Simulation summary

When CoPt2 (#71) is calculated with r²SCAN, the (ρλ)_max (worst transport axis) is 13.4 ×10⁻¹⁶ Ω m² and the transport spin polarisation is 35 %.
When Ba6Rh2Pt (#162) is calculated with r²SCAN, the (ρλ)_max (worst transport axis) is 50.9 ×10⁻¹⁶ Ω m² and the transport spin polarisation is 0.0 %.
When AgAu4Zn4 (#87) is calculated with r²SCAN, the (ρλ)_max (worst transport axis) is 10.9 ×10⁻¹⁶ Ω m².
We ran r²SCAN on SmOs2Si2 (#139) and found that its (ρλ)_max (worst transport axis) is 15.7 ×10⁻¹⁶ Ω m².
When Y2PtCuGa4 (#38) is calculated with r²SCAN, the (ρλ)_max (worst transport axis) is 36.9 ×10⁻¹⁶ Ω m².
We ran r²SCAN on TiMoIr6 (P-6m2) and found that its (ρλ)_max (worst transport axis) is 14.1 ×10⁻¹⁶ Ω m².
We ran r²SCAN on SrPdIn5 (#123) and found that its (ρλ)_max (worst transport axis) is 18.6 ×10⁻¹⁶ Ω m².
When BaGa2Sn (#62) is calculated with r²SCAN, the (ρλ)_max (worst transport axis) is 76.6 ×10⁻¹⁶ Ω m².
When Rb3PaNp2Te6 (#12) is calculated with r2SCAN+rVV10, the (ρλ)_max (worst transport axis) is 267 ×10⁻¹⁶ Ω m² and the transport spin polarisation is 100 %.
We ran r²SCAN on CaLaIrGe2 (#12) and found that its (ρλ)_max (worst transport axis) is 64.0 ×10⁻¹⁶ Ω m².
We ran r2SCAN+rVV10 on Hf4Bi3Te (#59) and found that its (ρλ)_max (worst transport axis) is 27.6 ×10⁻¹⁶ Ω m².
We ran r²SCAN on La4IrAg3 (#123) and found that its (ρλ)_max (worst transport axis) is 18.4 ×10⁻¹⁶ Ω m².